Calculated properties

Crystal & Space group & Case & Method & Strain perpendicular to the (10$\bar{1}$0) plane [%] \\
\hline
CdHgSTe & R3m & -3.6% isotropic strain within the (10$\bar{1}$0) plane & r2SCAN meta-GGA & 4.032 \\